According to HSE06 + spin-orbit coupling, MgCuAs in P4/nmm has a undoped conductivity over relaxation time (a, 300 K) of 0.077 ×10¹⁸ per Ω m s, a undoped conductivity over relaxation time (a, 600 K) of 1.2 ×10¹⁸ per Ω m s, a undoped conductivity over relaxation time (a, 900 K) of 4.0 ×10¹⁸ per Ω m s, a undoped conductivity over relaxation time (c, 300 K) of 0.053 ×10¹⁸ per Ω m s, a undoped conductivity over relaxation time (c, 600 K) of 0.92 ×10¹⁸ per Ω m s and a undoped conductivity over relaxation time (c, 900 K) of 3.0 ×10¹⁸ per Ω m s.

According to r²SCAN + spin-orbit coupling, Ca$_{2}$Pd$_{2}$Ge in Fdd2 (remark: The undoped crystal's own electrons and holes change the coefficient by 10 μV/K or more up to 10²⁰ per cm³ at 300 K, up to 10²¹ at 600 K and up to 10²¹ at 900 K, and the second set's often at heavier doping and lower temperature too. Those values, of which some even have their sign reversed, hang on the overlap, and on giving electrons and holes the same relaxation time. HSE06 gives these bands no gap) has a undoped conductivity over relaxation time (c, 300 K) of 20 ×10¹⁸ per Ω m s, a undoped conductivity over relaxation time (c, 600 K) of 25 ×10¹⁸ per Ω m s and a undoped conductivity over relaxation time (c, 900 K) of 32 ×10¹⁸ per Ω m s.

According to r²SCAN + spin-orbit coupling, half-Heusler YNiBi (remark: The undoped crystal's own electrons and holes change the coefficient by 10 μV/K or more up to 10¹⁸ per cm³ at 300 K, up to 10¹⁹ at 600 K and up to 10²⁰ at 900 K, and the second set's often at heavier doping and lower temperature too. Those values, of which some even have their sign reversed, hang on the gap, and on giving electrons and holes the same relaxation time. HSE06 gives these bands a gap of 0.17 eV) has a undoped conductivity over relaxation time (300 K) of 0.064 ×10¹⁸ per Ω m s, a undoped conductivity over relaxation time (600 K) of 1.3 ×10¹⁸ per Ω m s and a undoped conductivity over relaxation time (900 K) of 4.4 ×10¹⁸ per Ω m s.

According to r²SCAN + spin-orbit coupling, MgGa2SiAs4 in I-42m has a undoped conductivity over relaxation time (600 K) of 7.6e-05 ×10¹⁸ per Ω m s and a undoped conductivity over relaxation time (900 K) of 0.0064 ×10¹⁸ per Ω m s.